First-principles data

With MACE-MPA-0 (machine-learned potential), we obtain for Mg2BeHgTe4 (#111) a cell volume V (Z = 1) of 255.2 Å³ and a volume per atom of 31.90 Å³.
Calculations on BeIn2Cl4 (I-42m) with r2SCAN+rVV10 yield a cell volume V of 328.3 Å³ and a number of atoms in the cell of 14.
With HSE06, we obtain for LiLa2CuO2S2 (#115) a cell volume V (Z = 1) of 136.9 Å³.
With optPBE-vdW, we obtain for SiSb2Te4 (#166) a cell volume V (hexagonal axes) of 671.1 Å³ and a number of formula units Z of 3.